Simulation summary

With r2SCAN meta-GGA, we obtain for NiRhBi₆ (space group Pmc2₁, no. 26) a formation energy of -0.05 eV per atom. With r2SCAN meta-GGA, we obtain for Th₂(CN₂)N₂ (space group P3̄m1, no. 164) a formation energy of -1.47 eV per atom. With r2SCAN+rVV10, we obtain for K₃BiSe₃ (space group P2₁3, no. 198) a formation energy of -1.13 eV per atom. With HSE06 hybrid DFT, we obtain for NaSbSe₂ (space group C2/c, no. 15) a formation energy of -0.71 eV per atom.